Simulation summary

MoWO₆ (space group Fm-3m) by PBE => volume of the conventional unit cell 447.0 Å³, number of formula units Z 4